Simulation summary

Hf3Ge3S2Se10 in Cm was studied in rev-vdW-DF2, where its volume of the unit cell (Z = 2) equals 882.4 Å³.
Within SevenNet-l3i5 (machine-learned potential), ScTaO₄ (scandium tantalate) in Cmc2₁ is found to have a conventional cell volume (24 atoms) of 314.4 Å³.
ZrHfN₂ in P-6m2 was studied in PET-OMAD-S (machine-learned potential), where its volume of the conventional unit cell equals 46.13 Å³ and its number of formula units Z equals 1.
Within DFT (r2SCAN), Cs₁₀Mg₇Zn₃As₁₀ in C222 is found to have a volume of the unit cell of 1814 Å³ and a number of formula units Z of 2.
wurtzite CuCl in P63mc was studied in SevenNet-l3i5 (machine-learned potential), where its volume of the conventional unit cell (Z = 2) equals 78.74 Å³ and its volume per atom equals 19.69 Å³.
Ag₁₀CoNi in I4/mmm was studied in PET-OMat-S (machine-learned potential), where its cell volume (Z = 2) equals 399.8 Å³.
Within DFT (r2SCAN), K₂Li₄Te₃ in P4/nmm is found to have a volume of the unit cell (Z = 2) of 498.2 Å³.
Within rev-vdW-DF2, Bi₂Se₃ (bismuth(III) selenide) in C2/c is found to have a unit-cell volume (Z = 16) of 2425 Å³ and a volume per atom of 30.31 Å³.
WRh2 in Cmcm was studied in optB88-vdW, where its unit cell volume equals 174.3 Å³ and its number of formula units Z equals 4.
Sr₃Au₂Zn₂As₄ in C2/m was studied in DFT (PBEsol), where its cell volume V (Z = 2) equals 514.4 Å³.
Ag₂CuInS₄ in Ama2 was studied in DFT (PBEsol), where its unit-cell volume equals 680.5 Å³, its number of formula units Z equals 4 and its volume per atom equals 21.27 Å³.
Y₃Pt₄Ge₄ in Immm was studied in DFT (r2SCAN), where its unit cell volume (Z = 2) equals 409.0 Å³.